Computed values

We ran LAK on rhombohedral Al₂ScLaO₆ (space group No. 155) and found that its volume of the conventional unit cell (hexagonal axes) is 314.1 Å³ and its number of formula units Z is 3.
When Cu2ZnHfS4 (space group I-42m) is calculated with GGA-PBEsol, the volume of the conventional unit cell is 307.2 Å³ and the number of atoms in the cell is 16.
We ran r²SCAN on Mg5MnAg6 (space group Immm) and found that its volume of the conventional unit cell (24 atoms) is 427.0 Å³.
We ran r²SCAN+rVV10 on tetragonal ZnCu₃Te₄ (space group No. 121) and found that its volume of the conventional unit cell (16 atoms) is 405.1 Å³.
When monoclinic C₈H₄N₂S₂ (space group No. 14) is calculated with r²SCAN+D4, the volume of the conventional unit cell (32 atoms) is 370.9 Å³ and the volume per atom is 11.59 Å³.
When monoclinic ordered MgIn₀.₅Al₁.₅O₄ (space group No. 8) is calculated with MACE-MPA-0 (machine-learned potential), the volume of the conventional unit cell is 300.9 Å³ and the number of atoms in the cell is 28.
When 4H-SnS2 (space group P63mc) is calculated with revPBE+D3(BJ), the volume of the conventional unit cell (6 atoms) is 129.9 Å³.
When orthorhombic ordered Ga₂Se₂Te₀.₅S₀.₅ (space group No. 25) is calculated with r²SCAN, the volume of the conventional unit cell (20 atoms) is 566.5 Å³ and the volume per atom is 28.32 Å³.
When CsAuTeO5 (space group C2/m) is calculated with r²SCAN, the volume of the conventional unit cell (32 atoms) is 764.5 Å³ and the volume per atom is 23.89 Å³.
We ran HSEsol on BaCoSiO4 (space group P63) and found that its volume of the conventional unit cell (42 atoms) is 609.8 Å³.
When trigonal BeMgS₂ (space group No. 156) is calculated with r²SCANh, the volume of the conventional unit cell is 67.08 Å³ and the number of atoms in the cell is 4.
When tetragonal calcium copper oxychloride (Ca₂CuO₂Cl₂) (space group No. 139) is calculated with PET-OMAD-S (machine-learned potential), the volume of the conventional unit cell (Z = 2) is 218.6 Å³.
When cubic NbTiSrNaO₆ (space group No. 216) is calculated with MACE-MPA-0 (machine-learned potential), the volume of the conventional unit cell (Z = 4) is 503.2 Å³.
When tetragonal Al₂PtRh (space group No. 123) is calculated with LDA, the volume of the conventional unit cell (Z = 1) is 53.85 Å³.
We ran r²SCAN+rVV10 on CaCo2Ga2 (space group Fddd) and found that its volume of the conventional unit cell is 670.5 Å³ and its number of atoms in the cell is 40.
When tetragonal Mg₄PbSe₂Te₃ (space group No. 119) is calculated with PET-OMat-S (machine-learned potential), the volume of the conventional unit cell (Z = 2) is 672.2 Å³.